First-principles data

[r²SCAN+rVV10] NdTeF (P4/nmm): dimensionless Fröhlich parameter α (electrons) = 0.97, large electron polaron binding energy = 30.1 meV, phonon-renormalised electron mass (Fröhlich polaron) = 0.441 m₀, Fröhlich hole–LO-phonon coupling constant α = 1.14, binding energy of the large hole polaron = 35.8 meV, phonon-renormalized hole mass (Fröhlich polaron) = 0.572 m₀